Calculated properties

crystal	symmetry	theory	remark	result
AlCd₁₅PTe₃₁Zn₁₆	Cm	r²SCAN	-	total spin moment 0.00 μB per formula unit
CsMnHP3O10	C2	r2SCAN+U	-	total spin moment 0.00 μB per formula unit
Cs₆Ge₈Mg	Fmm2	HSE	-	total magnetic moment 0.00 μB/formula unit
Ir₂Si	Pnma	GGA-PBEsol	-	magnetic moment per formula unit 0.00 μB
FeGaO₃	R32	PBEsol0	-	total magnetic moment 0.00 μB per formula unit
CoPd2Hg	I4/mmm	GGA-PBEsol	-	total magnetic moment per formula unit 2.23 μB
Al₃Ba₂Mg	R3̄m	r²SCAN	-	magnetic moment per formula unit 0.00 μB
Ag₃Ga₂Pt₅	P6̄m2	revTPSS	-	magnetic moment per formula unit 0.00 μB
NbOs₂Ti	Fm3̄m	GGA-PBE	-	total magnetic moment 0.00 μB per formula unit
Ca4FeMnNiC5	Cm	r²SCAN	another spin order may be lower	total spin moment per formula unit 4.87 μB
Cu₇S₂₀Ti₁₀	Cm	r²SCAN	-	total spin moment per formula unit 0.00 μB
Co₆FeMn	Amm2	r2SCAN+rVV10	-	net moment per formula unit 17.75 μB
La₂Pt₂Zn	Immm	r²SCAN	-	total magnetic moment 0.00 μB/formula unit
Al₂O₅Si	Pnnm	r²SCAN	-	total magnetic moment 0.00 μB per formula unit
Bi₂Mn₂O₇	C2/m	r²SCAN	other calculations of this phase find no net moment	magnetic moment 8.32 μB per formula unit
V2IrCo	R-3m	r²SCAN	not the ground state	total magnetic moment 1.80 μB/formula unit